When monoclinic C₂H₈FN₄O₄P in Cc, no. 9 (under uniaxial strain of -1.5% in the [001] direction, other dimensions fixed) is calculated with HSE06+BSE, the ground-state direct-exciton binding energy is 2.968 eV, the energy of the first bright exciton is 4.822 eV and the n_BSE(589 nm) is 1.702.

When rhombohedral CNH₆F in R3m, no. 160 (biaxially strained by +1.5% in the (0001) plane) is calculated with HSE06+BSE, the ground-state direct-exciton binding energy is 2.027 eV, the energy of the first bright exciton is 6.430 eV and the n_BSE(589 nm) is 1.497.

When rhombohedral Mg₂AlBiO₆ in R3, no. 146 (biaxially strained by -0.8% in the (0001) plane) is calculated with HSE06+BSE, the ground-state direct-exciton binding energy is 0.539 eV, the energy of the first bright exciton is 2.838 eV and the n_BSE(589 nm) is 2.167.

We ran HSE06+BSE on trigonal MgSnTeO₆ in P312, no. 149 and found that its ground-state direct-exciton binding energy is 0.470 eV, its energy of the first bright exciton is 3.700 eV and its n_BSE(589 nm) is 1.925.

When monoclinic Si₂H₇NS in Cc, no. 9 (biaxially strained by +1.5% in the (001) plane) is calculated with HSE06+BSE, the ground-state direct-exciton binding energy is 0.627 eV, the energy of the first bright exciton is 3.469 eV and the n_BSE(589 nm) is 2.102.

We ran G0W0+BSE on RbBrCl2 in R-3m (-2% biaxial strain in the (0001) plane) and found that its ground-state direct-exciton binding energy is 2.605 eV, its energy of the first bright exciton is 4.327 eV and its n_BSE(589 nm) is 1.870.

When CaBO3 in P1 is calculated with HSE06+BSE, the ground-state direct-exciton binding energy is 3.411 eV and the n_BSE(589 nm) is 1.787.

We ran G0W0+BSE on cubic zinc hexafluorotitanate in Fm3̄m, no. 225 (at 4 gigapascals) and found that its ground-state direct-exciton binding energy is 2.616 eV, its energy of the first bright exciton is 6.619 eV and its n_BSE(589 nm) is 1.539.

When rhombohedral LuCoH₆ in R3̄m, no. 166 (biaxially strained by +2.25% in the (0001) plane) is calculated with HSE06+BSE (remark: doubtful), the ground-state direct-exciton binding energy is 0.497 eV.

When GeInF5 in C2/c is calculated with HSE06+BSE, the ground-state direct-exciton binding energy is 1.146 eV and the n_BSE(589 nm) is 1.785.

When triclinic AgAlCl₃Br in P1, no. 1 (lattice parameters set to AgGaCl₃Br values) is calculated with G0W0+BSE, the ground-state direct-exciton binding energy is 1.591 eV, the energy of the first bright exciton is 5.044 eV and the n_BSE(589 nm) is 1.700.

We ran HSE06+BSE on cubic Rb₂MgCdF₆ in Fm3̄m, no. 225 and found that its ground-state direct-exciton binding energy is 1.661 eV, its energy of the first bright exciton is 6.020 eV and its n_BSE(589 nm) is 1.554.